With r²SCAN, we obtain for Ca2Ag3InGa4 in P-4m2 a mean Bader charge on calcium atoms of 1.43 e, a mean Bader charge on silver atoms of -0.72 e, a mean Bader charge on indium atoms of -0.01 e and a mean Bader charge on gallium atoms of -0.17 e.

Calculations on p-type transport in Mg3V2O8 in Cmce with HSE06 with spin–orbit coupling yield a 300 K Seebeck coefficient when doped to 1e+18 carriers per cubic centimeter of 657 μV K⁻¹, a 300 K Seebeck coefficient when doped to 1e+19 carriers per cubic centimeter of 459 μV K⁻¹, a 300 K Seebeck coefficient when doped to 1e+20 carriers per cubic centimeter of 265 μV K⁻¹ and a 300 K Seebeck coefficient when doped to 1e+21 carriers per cubic centimeter of 96 μV K⁻¹.